Computed values

## IrNiSi2 (iridium nickel silicide) (Pmn21, #31)
PBEsol results
conventional cell volume: 105.0 Å³
number of atoms in the cell: 8
volume per atom: 13.12 Å³